Task: estimate the Stillinger-Weber (force field) result for cadmium mercury selenide (CdHgSe₂) (P3m1).
Answer: unit cell volume (4 atoms) 111.7 Å³

Task: estimate the MACE-MPA-0 (machine-learned potential) result for zirconium vanadium nitride (ZrV₄N₅) (R3̄m).
Answer: cell volume (hexagonal axes, 30 atoms) 278.9 Å³

Task: estimate the MACE-MPA-0 (machine-learned potential) result for PbZn₅SeTe₅ (P3m1).
Answer: cell volume V 375.0 Å³, number of atoms in the cell 12 and volume per atom 31.25 Å³

Q: What does MACE-MPA-0 (machine-learned potential) give for bismuth niobium oxide (BiNbO₄) (Cmmm)?
A: The conventional cell volume is 176.5 Å³ and the number of atoms in the cell is 12.

Q: What does HSE06+D3(BJ) give for calcium chloride (CaCl₂) (R3̄m)?
A: The unit cell volume (hexagonal axes, Z = 6) is 479.8 Å³ and the volume per atom is 26.66 Å³.

Task: estimate the r²SCAN result for copper manganese iron oxide (CuMnFeO₄) (P4₁22).
Answer: volume of the conventional unit cell (Z = 4) 297.1 Å³

Task: estimate the MACE-MPA-0 (machine-learned potential) result for barium lead titanium oxide (BaPb₂Ti₃O₉) (P3m1).
Answer: unit cell volume (15 atoms) 197.0 Å³

Task: estimate the PBE result for yttrium scandium aluminum nitride (YSc₂AlN₄) (R3m).
Answer: conventional cell volume (hexagonal axes, Z = 3) 276.8 Å³ and volume per atom 11.54 Å³

Q: What does HISS give for SnPbC2Si8 (P1)?
A: The unit cell volume (12 atoms) is 215.8 Å³.

Task: estimate the r2SCAN+rVV10 result for VOF (P4₁2₁2).
Answer: unit cell volume 129.7 Å³ and number of atoms in the cell 12

Task: estimate the r2SCAN+rVV10 result for RbMgPuBr6 (P-31c).
Answer: conventional cell volume (18 atoms) 651.1 Å³ and volume per atom 36.17 Å³

Task: estimate the EAM (force field) result for Co₅Ni₃Pt₂ intermetallic (Amm2).
Answer: unit cell volume 230.3 Å³ and number of formula units Z 2